Co (space group Fm-3m) / r²SCAN / volume of the unit cell (4 atoms): 43.26 Å³ / volume per atom: 10.81 Å³